First-principles data

crystal, space group, theory, "weighted electron mobility, the mobility times the density-of-states mass to the power 3/2 [cm²/(V s)]", "electron mobility along c, where the crystal is tetragonal, trigonal or hexagonal [cm²/(V s)]"
silver iodide (AgI), P6_3mc, "PBEsol, with HSE06's band energies", 16, 180